Computed values

When monoclinic MnBi10Te7 (space group #12) is calculated with r²SCAN+rVV10, the unit cell volume is 2441 Å³, the number of atoms in the cell is 72 and the volume per atom is 33.90 Å³.
When tetragonal ZnCd2As2 (space group #142) is calculated with r²SCAN+rVV10, the volume of the conventional unit cell (160 atoms) is 3779 Å³ and the volume per atom is 23.62 Å³.